Computed values

Formula, Method, Minimum segregation energy [eV], Misfit volume ΔV [Å³]
Ru-doped Al at 600 K, r2SCAN, -0.571, -7.59